Simulation summary

Q: What does HSE06 + SOC give for wurtzite-stannite Cu2HgGeS4 (Pmn21)?
A: The undoped a-axis Seebeck coefficient at 900 K is -455 μV K⁻¹, the intrinsic Seebeck coefficient along the b axis at 900 K is -475 μV K⁻¹ and the undoped thermopower at 900 K with ∇T along c is -508 μV K⁻¹.

Q: What does HSE06 + SOC give for holes in Li2NbO3 (C2/m)?
A: The maximum S²σ/τ at room temperature is 8.7 ×10¹⁰ W/(m K² s), the maximum S²σ/τ at 600 K is 22 ×10¹⁰ W/(m K² s) and the maximum S²σ/τ at 900 K is 31 ×10¹⁰ W/(m K² s).

Q: What does r2SCAN+rVV10 give for RaAcAgS3 (C2/m)?
A: The Bader volume averaged over Ag sites is 23.3 Å^3, the Bader volume averaged over Ra sites is 30.6 Å^3, the Bader volume averaged over Ac sites is 24.1 Å^3 and the Bader volume averaged over S sites is 31.1 Å^3.

Q: What does r2SCAN meta-GGA give for Hf1 Mn4 Sc1 (F-43m)?
A: The absorption cross section per unit volume of a small sphere in water from 400 to 700 nm is 14 μm²/μm³ and the absorption cross section per unit volume of a small sphere in water from 700 to 1350 nm is 4.0 μm²/μm³.